Computed values

1. KTlS in P63/mmc: r²SCAN magnetization M 0.0 μ_B/atom
2. intermetallic Tm2Ir3Al in #194: r²SCAN (remark: 4f moments left out) magnetization M 0.0 μ_B/atom
3. strontium mercury oxide (SrHgO2) in #15: r²SCAN magnetization M 0.0 μ_B/atom
4. RbSb(BF4)F3 in #160: GGA-PBE magnetization M 0.0 μ_B/atom